Calculated properties

When PbMn(BO3)2 [#148] is calculated with r2SCAN+U, the unit cell volume (hexagonal axes, Z = 3) is 321.0 Å³.

We ran r2SCAN meta-GGA on TiTaRu2 [#225] and found that its cell volume is 241.1 Å³ and its number of formula units Z is 4.

When NbW2S3Te2Se [#8] is calculated with rVV10, the unit cell volume is 402.0 Å³, the number of atoms in the cell is 18 and the volume per atom is 22.34 Å³.

We ran DFT (PBEsol) on Ti2Se [#194] and found that its conventional cell volume (Z = 2) is 101.7 Å³.

When Ga7AlSb4As4 [#3] is calculated with r2SCAN+rVV10, the unit cell volume is 406.1 Å³ and the number of formula units Z is 1.

When ThMnAl [Imma] is calculated with r2SCAN meta-GGA, the conventional cell volume is 250.3 Å³ and the number of atoms in the cell is 12.

When ilmenite-type MnVO3 [#2] is calculated with r2SCAN meta-GGA, the volume of the unit cell (10 atoms) is 103.7 Å³ and the volume per atom is 10.37 Å³.

When FeCdGa5 [Ama2] is calculated with DFT (PBEsol), the volume of the unit cell (Z = 4) is 443.1 Å³.

We ran rev-vdW-DF2 on rock-salt LaN [Fm-3m] and found that its unit-cell volume is 149.9 Å³ and its number of formula units Z is 4.

When Cu5AlTe4 [#121] is calculated with r2SCAN+rVV10, the volume of the conventional unit cell is 442.8 Å³, the number of formula units Z is 2 and the volume per atom is 22.14 Å³.

We ran HISS on LiGa3 [#221] and found that its unit-cell volume is 64.06 Å³ and its number of atoms in the cell is 4.

When Ac2VN3 [#15] is calculated with r2SCAN meta-GGA, the unit cell volume (48 atoms) is 803.0 Å³.

When Te2Se [#160] is calculated with r2SCAN+rVV10, the volume of the conventional unit cell (hexagonal axes, 9 atoms) is 279.1 Å³.

When Cs2CeBr6 [#162] is calculated with r2SCAN+rVV10, the volume of the unit cell is 411.4 Å³ and the number of atoms in the cell is 9.

We ran MACE-MPA-0 (machine-learned potential) on caesium nickel fluoride (CsNiF3) [#221] (remark: not the ground state) and found that its cell volume (Z = 1) is 76.86 Å³ and its volume per atom is 15.37 Å³.

We ran DFT (PBE) on ScPb2SbO6 [#123] and found that its conventional cell volume is 137.8 Å³ and its number of atoms in the cell is 10.

We ran DFT (PBEsol) on MgZrS2 [P63/mmc] and found that its volume of the unit cell is 138.1 Å³ and its number of atoms in the cell is 8.

We ran vdW-DF2 on SrCaSb [#139] and found that its conventional cell volume is 435.5 Å³ and its number of formula units Z is 4.

When ScTlS2 [#194] is calculated with DFT (PBEsol), the unit cell volume is 177.4 Å³, the number of atoms in the cell is 8 and the volume per atom is 22.17 Å³.

When Ga9In3N2 [#164] is calculated with HISS, the unit cell volume is 256.1 Å³, the number of formula units Z is 1 and the volume per atom is 18.30 Å³.

We ran HSEsol on kagome Fe3Sn2 [R-3m] and found that its unit cell volume (hexagonal axes, 30 atoms) is 497.1 Å³.

We ran PET-OMat-S (machine-learned potential) on Mn5Ni [P4/mmm] and found that its cell volume V is 67.78 Å³ and its number of atoms in the cell is 6.

When α-germanium(II) selenide is calculated with rev-vdW-DF2, the volume of the conventional unit cell (8 atoms) is 187.9 Å³.

When Lu2MgS4 [Fd-3m] is calculated with r2SCAN meta-GGA, the volume of the conventional unit cell is 1313 Å³ and the number of atoms in the cell is 56.

When Nb3Rh [#223] is calculated with DFT-LDA, the cell volume V (8 atoms) is 130.8 Å³.

When Pb5Se3Te2 [#12] is calculated with rev-vdW-DF2, the cell volume V is 653.8 Å³, the number of formula units Z is 2 and the volume per atom is 32.69 Å³.

We ran r2SCAN meta-GGA on Sc4WRu5 [#123] and found that its volume of the conventional unit cell (10 atoms) is 159.9 Å³.

We ran SevenNet-l3i5 (machine-learned potential) on TaSbS5 [#63] and found that its unit cell volume is 1056 Å³ and its number of atoms in the cell is 28.

When K2BrI [P4/mmm] is calculated with DFT (PBE), the unit cell volume is 148.1 Å³, the number of formula units Z is 1 and the volume per atom is 37.03 Å³.

When CrIr3 [#221] is calculated with r2SCAN meta-GGA, the volume of the conventional unit cell (4 atoms) is 55.17 Å³ and the volume per atom is 13.79 Å³.

We ran r2SCAN+rVV10 on SrNiN [#131] and found that its volume of the unit cell is 98.22 Å³ and its number of atoms in the cell is 6.

When BaPtSn [#198] is calculated with PET-OMat-S (machine-learned potential), the unit cell volume (12 atoms) is 377.3 Å³.